Calculated properties

formula, symmetry, method, result
Cs₂TlYCl₆, P2₁/c, r²SCAN+rVV10, electric field gradient V_zz at Y 0.73 ×10²¹ V/m²; EFG asymmetry parameter η at the Y site 0.57
Bi2ScS4Cl, C2/m, r²SCAN, bulk elastic modulus 32 GPa